compound	symmetry	system	method	remark	surface semilocal ionisation energy [eV]	surface semilocal electron affinity [eV]
CsBa₃O(N₃)₂F₃(0 0 1)	C2/m, monoclinic	-	r2SCAN+rVV10	from the mean of two faces 0.3 eV apart; about 1.0 eV less on a face of like energy	5.14	2.08
CuZnSeCl(0 0 1)	Pmmn, orthorhombic	-	r2SCAN+rVV10	the crystal distorts in a learned potential	5.03	4.60
K₄Ba₈SbAs₃O₄(1 2 1)	Pm, monoclinic	against: Si	r2SCAN+rVV10	-	1.90	1.01